crystal	symmetry	method	result
rubidium trisulfide (Rb2S3)	Cmc21	r2SCAN+rVV10 shifted to the HSE06 gap	long-wavelength refractive index 1.96; optical permittivity ε_opt 3.86; RI at 589 nm 2.06; static electronic birefringence 0.334; 589 nm birefringence 0.404; energy at which direct absorption first reaches 1 per micrometre 2.60 eV
Li8AmO6	R-3	r2SCAN shifted to the HSE06 gap	long-wavelength refractive index 1.80; optical permittivity ε_opt 3.24; RI at 589 nm 1.84; static electronic birefringence 0.066; 589 nm birefringence 0.084; energy at which direct absorption first reaches 1 per micrometre 2.71 eV
LaBi5O9	Cm	r2SCAN+rVV10 shifted to the HSE06 gap	long-wavelength refractive index 2.43; optical permittivity ε_opt 5.90; RI at 589 nm 2.59; static electronic birefringence 0.068; 589 nm birefringence 0.076; energy at which direct absorption first reaches 1 per micrometre 2.41 eV
Cs3TlBr4	P2/c	r2SCAN shifted to the HSE06 gap with spin–orbit coupling	long-wavelength refractive index 1.75; optical permittivity ε_opt 3.05; RI at 589 nm 1.79; static electronic birefringence 0.007; 589 nm birefringence 0.009; reciprocal dispersive power 23
KPrTe4	P4/nbm	r2SCAN+rVV10 shifted to the HSE06 gap	long-wavelength refractive index 3.00; optical permittivity ε_opt 8.97; RI at 589 nm 4.13; static electronic birefringence 0.814; 589 nm birefringence 1.962; energy at which direct absorption first reaches 1 per micrometre 1.86 eV
Cs3PrAc2Se6	C2/m	r2SCAN+rVV10 shifted to the HSE06 gap	long-wavelength refractive index 2.20; optical permittivity ε_opt 4.83; RI at 589 nm 2.32; static electronic birefringence 0.078; 589 nm birefringence 0.105; reciprocal dispersive power 12
Y2Si3O3N4	P-421m	r2SCAN shifted to the HSE06 gap	long-wavelength refractive index 1.99; optical permittivity ε_opt 3.97; RI at 589 nm 2.03; static electronic birefringence 0.003; 589 nm birefringence 0.001; reciprocal dispersive power 40
EuSnF7	P21/c	r2SCAN shifted to the HSE06 gap	long-wavelength refractive index 1.43; optical permittivity ε_opt 2.03; RI at 589 nm 1.43; static electronic birefringence 0.015; 589 nm birefringence 0.016; reciprocal dispersive power 100
Sc(BH4)3	Fm-3c	r2SCAN shifted to the HSE06 gap	long-wavelength refractive index 1.75; optical permittivity ε_opt 3.06; RI at 589 nm 1.79; reciprocal dispersive power 24; energy at which direct absorption first reaches 1 per micrometre 4.93 eV; calculated onset–gap separation (E_onset − E_gap) 0.00 eV
KHIBr	Pm	r2SCAN+rVV10 shifted to the HSE06 gap	long-wavelength refractive index 1.69; optical permittivity ε_opt 2.87; RI at 589 nm 1.74; static electronic birefringence 0.286; 589 nm birefringence 0.327; reciprocal dispersive power 24
BiCuPdTe3	P212121	r2SCAN shifted to the HSE06 gap with spin–orbit coupling	long-wavelength refractive index 5.52; optical permittivity ε_opt 30.4; RI at 589 nm 3.82; static electronic birefringence 0.486; 589 nm birefringence 0.139; energy at which direct absorption first reaches 1 per micrometre 0.67 eV
CeZnPN	R-3m	r2SCAN shifted to the HSE06 gap	long-wavelength refractive index 3.60; optical permittivity ε_opt 13.0; RI at 589 nm 4.74; static electronic birefringence 0.271; 589 nm birefringence 0.807; energy at which direct absorption first reaches 1 per micrometre 1.42 eV
(C4H6O6)(C4H4N2)	P1	r2SCAN+rVV10 shifted to the HSE06 gap	long-wavelength refractive index 1.65; optical permittivity ε_opt 2.73; RI at 589 nm 1.68; static electronic birefringence 0.281; 589 nm birefringence 0.302; reciprocal dispersive power 38
Nd2Ti2O7	P21	r2SCAN shifted to the HSE06 gap	long-wavelength refractive index 2.17; optical permittivity ε_opt 4.69; RI at 589 nm 2.22; static electronic birefringence 0.063; 589 nm birefringence 0.068; reciprocal dispersive power 28
Ca2PuZrN4	P2/m	r2SCAN shifted to the HSE06 gap	long-wavelength refractive index 2.96; optical permittivity ε_opt 8.78; RI at 589 nm 2.78; static electronic birefringence 0.573; 589 nm birefringence 0.067; energy at which direct absorption first reaches 1 per micrometre 1.54 eV
BiSbBr6	C2	r2SCAN+rVV10 shifted to the HSE06 gap	long-wavelength refractive index 2.34; optical permittivity ε_opt 5.49; RI at 589 nm 2.52; static electronic birefringence 0.050; 589 nm birefringence 0.063; reciprocal dispersive power 9.5
NaNiAl3Cl12	P21/c	r2SCAN+U+rVV10 shifted to the HSE06 gap	long-wavelength refractive index 1.64; optical permittivity ε_opt 2.68; RI at 589 nm 1.66; static electronic birefringence 0.021; 589 nm birefringence 0.022; reciprocal dispersive power 46
BePuO4(OH)	C2/c	r2SCAN shifted to the HSE06 gap	long-wavelength refractive index 2.13; optical permittivity ε_opt 4.54; RI at 589 nm 2.26; static electronic birefringence 0.337; 589 nm birefringence 0.390; reciprocal dispersive power 9.6
LaBi3O4I4	Amm2	r2SCAN+rVV10 shifted to the HSE06 gap	long-wavelength refractive index 2.51; optical permittivity ε_opt 6.29; RI at 589 nm 2.68; static electronic birefringence 0.194; 589 nm birefringence 0.246; energy at which direct absorption first reaches 1 per micrometre 2.80 eV
C14H11FN2O3	Cc	r2SCAN+rVV10 shifted to the HSE06 gap	long-wavelength refractive index 2.01; optical permittivity ε_opt 4.04; RI at 589 nm 2.33; static electronic birefringence 0.929; 589 nm birefringence 1.524; energy at which direct absorption first reaches 1 per micrometre 2.56 eV
Rb6O2Se	C2/m	r2SCAN+rVV10 shifted to the HSE06 gap	long-wavelength refractive index 1.78; optical permittivity ε_opt 3.18; RI at 589 nm 1.95; static electronic birefringence 0.055; 589 nm birefringence 0.137; energy at which direct absorption first reaches 1 per micrometre 1.72 eV
Y3TaO7	C2221	r2SCAN shifted to the HSE06 gap	long-wavelength refractive index 1.98; optical permittivity ε_opt 3.93; RI at 589 nm 2.02; static electronic birefringence 0.048; 589 nm birefringence 0.053; reciprocal dispersive power 41
C13H11NO4	P-1	r2SCAN+rVV10 shifted to the HSE06 gap	long-wavelength refractive index 1.88; optical permittivity ε_opt 3.54; RI at 589 nm 2.05; static electronic birefringence 0.719; 589 nm birefringence 1.067; energy at which direct absorption first reaches 1 per micrometre 2.99 eV
K3HoY2Se6	C2/m	r2SCAN+rVV10 shifted to the HSE06 gap	long-wavelength refractive index 2.26; optical permittivity ε_opt 5.13; RI at 589 nm 2.40; static electronic birefringence 0.115; 589 nm birefringence 0.158; reciprocal dispersive power 12
KAmNb4O12	Amm2	r2SCAN shifted to the HSE06 gap	long-wavelength refractive index 2.15; optical permittivity ε_opt 4.61; RI at 589 nm 2.21; static electronic birefringence 0.051; 589 nm birefringence 0.066; energy at which direct absorption first reaches 1 per micrometre 3.64 eV
PbLu2S4	Pnma	r2SCAN shifted to the HSE06 gap with spin–orbit coupling	long-wavelength refractive index 2.70; optical permittivity ε_opt 7.31; RI at 589 nm 2.93; static electronic birefringence 0.013; 589 nm birefringence 0.006; energy at which direct absorption first reaches 1 per micrometre 2.94 eV
Cu4Hf7S16	R3m	r2SCAN shifted to the HSE06 gap	long-wavelength refractive index 2.94; optical permittivity ε_opt 8.66; RI at 589 nm 3.42; static electronic birefringence 0.026; 589 nm birefringence 0.034; energy at which direct absorption first reaches 1 per micrometre 1.33 eV
K3La2PmTe6	C2/m	r2SCAN+rVV10 shifted to the HSE06 gap	long-wavelength refractive index 2.46; optical permittivity ε_opt 6.06; RI at 589 nm 2.76; static electronic birefringence 0.164; 589 nm birefringence 0.283; energy at which direct absorption first reaches 1 per micrometre 2.72 eV
La4As2O3S6	Iba2	r2SCAN shifted to the HSE06 gap	long-wavelength refractive index 2.34; optical permittivity ε_opt 5.48; RI at 589 nm 2.46; static electronic birefringence 0.047; 589 nm birefringence 0.055; reciprocal dispersive power 15
ScNb6Cl18	R-3	r2SCAN+rVV10 shifted to the HSE06 gap	long-wavelength refractive index 2.50; optical permittivity ε_opt 6.23; RI at 589 nm 2.64; static electronic birefringence 0.001
double perovskite Sr2CaUO6	-	r2SCAN shifted to the HSE06 gap with spin–orbit coupling	long-wavelength refractive index 1.91; optical permittivity ε_opt 3.63; RI at 589 nm 1.94; static electronic birefringence 0.018; 589 nm birefringence 0.019; reciprocal dispersive power 36
LiErP4O12	C2/c	r2SCAN shifted to the HSE06 gap	long-wavelength refractive index 1.61; optical permittivity ε_opt 2.58; RI at 589 nm 1.62; static electronic birefringence 0.027; 589 nm birefringence 0.028; reciprocal dispersive power 82